Simulation summary

compound & space group & case & method & result \\
\hline
O6 Ra3 Tc1 & C2/m & - & r2SCAN & mean Bader charge (Ra) 1.61 e; mean Bader charge (Tc) 2.55 e; mean Bader charge (O) -1.23 e \\
Te in Pt at 750 K & - & - & r2SCAN & segregation energy at the deepest site -1.25 eV; volume added per dissolved atom 6.07 Å³ \\
Se3 Sr1 & P$\bar{4}$2$_1$m & - & r2SCAN and r2SCAN+rVV10 & electronic permittivity 8.02; ionic permittivity 8.12; refractive index 2.83; birefringence 0.022; reflectance below the gap 0.228; electronic polarisability 17.1 Å³ per formula unit \\
Ga2 Hf1 Ir1 & Cmcm & - & r2SCAN & formation energy -0.70 eV per atom \\
Mg2 S3 Se1 Sr2 & Pmm2 & - & HSE06 & theoretical band gap 3.06 eV \\
Br4 Cl2 K2 Zr1 & C2/m & - & r2SCAN+rVV10 & quadrupole coupling size (Zr) 20.1 MHz; highest NQR line (Zr) 6.01 MHz; field gradient Vzz (Br) 10.2 ×10²¹ V/m²; field gradient's asymmetry (Br) 0.32; quadrupole coupling size (Br) 76.4 MHz; highest NQR line (Br) 38.9 MHz \\
Eu2O3 & C2/m & 151Eu Mössbauer spectrum & r2SCAN & mean isomer shift against EuF3 1.6 mm/s \\
Ag1 S1 Sc1 Se1 & Cm & -1% (010) biaxial strain & LDA & theoretical band gap 0.66 eV \\
Cl1 Hg1 I2 & P1 & - & r2SCAN+rVV10 & electron mass (at 21° from [1−11]) 0.62 m_e; electron mass (at 19° from [11−1]) 3.0 m_e; electron mass (at 19° from c) 5.8 m_e \\
FeSeS & Pmn21 & - & revTPSS & hole mass (harmonic mean over directions) 0.726 m_e \\
Al4 Nb3 O16 Ta1 & Pm & - & HSE06 & theoretical band gap 5.15 eV \\
Am1 Ba2 Np1 O6 & Fm$\bar{3}$m & - & r2SCAN & nearest neighbours (Np–O) 2.13 Å; nearest neighbours (Am–O) 2.28 Å; nearest neighbours (Ba–O) 3.12 Å \\